1. BaSe3 (P-421m), antimony replacing selenium (SbSe), site 2c at 0 0.5 0.17: r²SCAN+rVV10 with HSE06 band edges emission FWHM at 300 K for electron capture in charge state 0 0.35 eV
2. BaLaAuTeSe2 (Cmcm), vanadium replacing lanthanum: r²SCAN+rVV10 with HSE06 band edges (remark: further charges may be stable) emission FWHM at 300 K for electron capture in charge state 0 0.33 eV
3. In2TeO6 (P321), O vacancy, site 6g at 0.13 0.59 0.27: r²SCAN with HSE06 band edges (remark: further charges may be stable) emission FWHM at 300 K for hole capture in charge state +1 0.64 eV
4. RbAgSe4 (P212121), antimony replacing selenium (SbSe), site 4a at 0.14 0.36 0.82: r²SCAN+rVV10 with HSE06 band edges emission FWHM at 300 K for hole capture in charge state -1 0.27 eV
5. AlSb, vacant aluminum site (VAl): HSE06 (remark: further charges may be stable) emission FWHM at 300 K for electron capture in charge state -1 0.25 eV
6. Mg2SiO4 (Cmc21), vacant oxygen site (VO), site 4a at 0 0.29 0.64: r²SCAN with HSE06 band edges (remark: further charges may be stable) emission FWHM at 300 K for hole capture in charge state +1 0.88 eV
7. ordered BaSe0.5S0.5 (R-3m), potassium replacing barium (KBa): r²SCAN+rVV10 with HSE06 band edges (remark: further charges may be stable) emission FWHM at 300 K for electron capture in charge state 0 0.35 eV
8. wolframite-type GaTaO4 (P2/c), W on Ta's site: HSE06 emission FWHM at 300 K for hole capture in charge state 0 0.71 eV
9. Sn3O4 (P21/c), chlorine replacing oxygen (ClO), site 4e at 0.23 0.68 0.5: r²SCAN+rVV10 with HSE06 band edges emission FWHM at 300 K for hole capture in charge state 0 0.39 eV
10. double perovskite Sr2InTaO6, indium on the strontium site (InSr): r²SCAN with HSE06 band edges emission FWHM at 300 K for hole capture in charge state -1 0.64 eV
11. Cu4Zr7S16 (R3m), copper on the zirconium site (CuZr), site 9b at 0.17 0.83 0.89: r²SCAN with HSE06 band edges (remark: further charges may be stable) emission FWHM at 300 K for hole capture in charge state -2 0.28 eV
12. ilmenite MgSnO3, manganese replacing tin (MnSn): r²SCAN with HSE06 band edges emission FWHM at 300 K for electron capture in charge state +1 0.58 eV
13. cubic BaF2, sulfur replacing fluorine (SF): r²SCAN with HSE06 band edges (remark: further charges may be stable) emission FWHM at 300 K for hole capture in charge state -1 0.61 eV
14. β-Ga2O3 (C2/m), Cr on Ga's site, site 4i at 0.34 0 0.19: r²SCAN with HSE06 band edges emission FWHM at 300 K for electron capture in charge state +1 0.64 eV
15. Cu2GaAlSe4 (I-42m), fluorine replacing selenium (FSe): r²SCAN with HSE06 band edges emission FWHM at 300 K for hole capture in charge state 0 0.36 eV
16. CdAlSbTe (R3m), oxygen replacing antimony (OSb): r²SCAN+rVV10 with HSE06 band edges emission FWHM at 300 K for hole capture in charge state 0 0.42 eV
17. In2AlSb3 (I-4m2), vacant aluminum site (VAl): r²SCAN+rVV10 with HSE06 band edges (remark: further charges may be stable) emission FWHM at 300 K for electron capture in charge state +1 0.26 eV
18. InAsS4 (I-4), Si on As's site: r²SCAN+rVV10 with HSE06 band edges emission FWHM at 300 K for electron capture in charge state 0 0.48 eV
19. ZnSe, cobalt replacing zinc (CoZn): r²SCAN with HSE06 band edges (remark: further charges may be stable) emission FWHM at 300 K for hole capture in charge state -1 0.25 eV
20. Sn(PF6)F (P1), vacant fluorine site (VF), site 1a at 0.54 0.92 0.87: r²SCAN+rVV10 with HSE06 band edges (remark: further charges may be stable) emission FWHM at 300 K for hole capture in charge state -1 0.74 eV
21. Sr2ZnS3 (Pnma), nitrogen replacing sulfur (NS), site 4c at 0.01 0.25 0.4: r²SCAN with HSE06 band edges emission FWHM at 300 K for electron capture in charge state 0 0.48 eV
22. SrBiO2Br (Cmcm), thulium replacing bismuth (TmBi): r²SCAN with HSE06 band edges emission FWHM at 300 K for electron capture in charge state +1 0.74 eV
23. Ca2Zr3O8 (C2/m), vacant zirconium site (VZr), site 2a at 0 0 0: r²SCAN with HSE06 band edges emission FWHM at 300 K for electron capture in charge state -3 0.71 eV
24. SiSe2 (I-42d), fluorine replacing selenium (FSe): r²SCAN+rVV10 with HSE06 band edges emission FWHM at 300 K for electron capture in charge state +1 0.49 eV
25. BiCuW2O8 (P-1), interstitial oxygen (O_i): r²SCAN with HSE06 band edges (remark: further charges may be stable) emission FWHM at 300 K for electron capture in charge state -1 0.41 eV
26. Mg6TiO8 (Fm-3m), Al on Mg's site: r²SCAN with HSE06 band edges emission FWHM at 300 K for hole capture in charge state 0 0.54 eV
27. tetragonal Zn2TiO4, niobium replacing titanium (NbTi): r²SCAN with HSE06 band edges (remark: further charges may be stable) emission FWHM at 300 K for hole capture in charge state 0 0.61 eV
28. pre-perovskite PbTiO3 (I4/m), titanium on the lead site (TiPb): r²SCAN with HSE06 band edges (remark: further charges may be stable) emission FWHM at 300 K for hole capture in charge state +1 0.66 eV
29. BaCaGa4O8 (Imm2), calcium on the barium site (CaBa): r²SCAN with HSE06 band edges emission FWHM at 300 K for electron capture in charge state +1 0.77 eV
30. Zn4Se3S (P-43m), Se on Zn's site: r²SCAN with HSE06 band edges (remark: further charges may be stable) emission FWHM at 300 K for hole capture in charge state -2 0.42 eV
31. columbite-type ZnV2O6, aluminum replacing zinc (Al_Zn): r²SCAN with HSE06 band edges (remark: further charges may be stable) emission FWHM at 300 K for hole capture in charge state 0 0.53 eV
32. gittinsite (CaZrSi2O7), lithium replacing calcium (LiCa): r²SCAN with HSE06 band edges (remark: further charges may be stable) emission FWHM at 300 K for electron capture in charge state 0 0.83 eV